* Li2AgIrCl6 (space group P-3m1): HSE06 lowest zone-center optical phonon frequency (negative if imaginary) -54.40 cm⁻¹
* YInGeS4 (space group P2_1): r2SCAN+rVV10 and r2SCAN effective e_33 along the optimum direction 0.67 C/m², maximum longitudinal piezoelectric strain coefficient 9.2 pC/N, largest shear piezoelectric modulus d 16.0 pC/N, magnitude of the piezoelectric charge constant under hydrostatic pressure 12.5 pC/N, highest longitudinal piezoelectric coefficient g 53.2 mV m/N, highest electromechanical coupling constant K² (thickness mode) 3.6 %
* bixbyite In2O3 (space group Ia-3), interstitial H next to interstitial H: HSE06 net spin moment at charge +2 0 μB
* ZrSiO4 (101) (zircon type)–Ir (001) interface: r2SCAN+rVV10 (remark: this method failed a lab check: a work of adhesion's change between two substrates) work of separation 1.83 J/m², W_ad (capped at 2γ_metal) 1.83 J/m², Young contact angle θ_Y 119 degrees
* Y3Ru2Ir (space group P4/mmm): r2SCAN orbital-resolved DOS at E_F for Y 4d (eV⁻¹ per Y atom) 0.30, orbital-resolved DOS at E_F for Ru 4d (eV⁻¹ per Ru atom) 0.51, orbital-resolved DOS at E_F for Ir 5d (eV⁻¹ per Ir atom) 0.40
* GeAs4Se7 (space group P-3m1): rev-vdW-DF2 magnetization M 0.00 μB/atom
* AgAl3As2Te2 (space group P-4m2): r2SCAN and r2SCAN+rVV10 refractive index for light polarized perpendicular to the c axis 2.805, refractive index for light polarized along the c axis 2.877
* TlSrCeCl6 (space group P-31c): r2SCAN+U electron density-of-states effective mass 33 m_0, conduction-band effective DOS at 300 K 4.8e+21 per cm³, energy offset of the next same-spin conduction band 0.00 eV, separation between the spin-up and spin-down conduction band minima 0.83 eV, valence band DOS mass 24 m_0, effective valence band density of states (300 K) 3e+21 per cm³
* InAs/AlxGa1−xSb (x = 0.5625) heterostructure on GaSb(001): HSE06 with spin–orbit coupling CBO (Al0.5625Ga0.4375Sb relative to InAs) 1.328 eV, VBO (InAs relative to Al0.5625Ga0.4375Sb) -0.359 eV, calculated band gap E_g of InAs 0.263 eV, calculated band gap E_g of Al0.5625Ga0.4375Sb 1.232 eV
* Ag3AsS4 (space group Pmn2_1): r2SCAN ion-clamped dielectric constant 7.47, lattice contribution to the static dielectric constant 2.61, refractive index 2.73, birefringence Δn 0.043, reflectivity below the band gap 0.215, electronic contribution to the polarizability 29.5 Å³ per formula unit
* CdGaPS (space group R3m): r2SCAN E_above_hull 39 meV/atom, cohesion energy 3.19 eV per atom, density ρ 4.52 g/cm3
* Ta4CoZn (space group P4/mcc): r2SCAN interband imaginary permittivity ε″ at 3 eV 16, interband imaginary permittivity ε″ at 5 eV 13
* WSeTe/MoxW1−xTe2 (x = 0.5) heterobilayer: r2SCAN+rVV10 with HSE06 band edges CBO (WSeTe relative to Mo0.5W0.5Te2) 0.426 eV
* Au2CuGa (space group P4/mmm): r2SCAN calculated SOC-corrected band gap 0.00 eV
* YHfIr (space group Pnma): r2SCAN real part of the dielectric function at 633 nm 4.4, absorptive part ε_2 of the complex permittivity for 633 nm light 17
* Rb2MnFeC6N6 (space group Fm-3m): HSE06 magnetization M 0.31 μB/atom
* Ba2MgPt2In3 (space group Cm): r2SCAN shortest Mg–Pt distance 2.75 angstrom, shortest Pt–In distance 2.79 angstrom, shortest Ba–Pt distance 3.16 angstrom
* Ti6CN (space group P-31c): r2SCAN reflectivity at 450 nm 47 %, reflectivity at 550 nm 51 %, reflectivity at 633 nm 56 %, reflectivity at 650 nm 56 %
* Na2CuAs (space group Cmcm): r2SCAN formation energy from the elements -0.47 eV per atom
* MgZnSnO4 (space group Imma): r2SCAN heat capacity per unit mass at constant volume and 298 K 0.485 J/(g K)
* TaNiB2 (space group Pnma): r2SCAN with spin–orbit coupling (remark: The undoped crystal's own electrons and holes change the coefficient by 10 μV/K or more up to 10²¹ per cm³ at 300 K, up to 10²¹ at 600 K and up to 10²¹ at 900 K, and the second set's often at heavier doping and lower temperature too. Those values hang on the overlap, and on giving electrons and holes the same relaxation time. r2SCAN can close a real gap. HSE06 gives these bands no gap) undoped Seebeck coefficient α at 300 K (scattering rate ∝ DOS) -6 μV K⁻¹, undoped Seebeck coefficient α at 600 K (scattering rate ∝ DOS) -9 μV K⁻¹, undoped Seebeck coefficient α at 900 K (scattering rate ∝ DOS) -9 μV K⁻¹
* Mg5Au2In4 (space group Pbam): r2SCAN density of states at the Fermi energy 0.33 per eV per atom
* Ce3Co2Zn2 (space group C2/m), at 6 GPa: PBEsol V/N 17.5 A^3/atom
* ordered Cu2Cd0.5Zn0.5SnS4 (space group P-42m): AMSET without the carriers' screening of phonons (r2SCAN's bands fitted to HSE06's, with spin-orbit coupling) hole mobility at 600 K (AMSET) 22 cm² V⁻¹ s⁻¹, maximum p-type power factor at 600 K from AMSET 27.4 μW/(cm K²), p-type Seebeck coefficient S (10¹⁹ cm⁻³, 600 K, AMSET) 484 μV K⁻¹, figure of merit zT at 600 K and optimal hole doping, using an assumed value of κ_l 1.01, AMSET hole mobility along the second-best axis at 600 K 23 cm² V⁻¹ s⁻¹, intrinsic hole–polar-phonon scattering rate at 600 K 83.9 per ps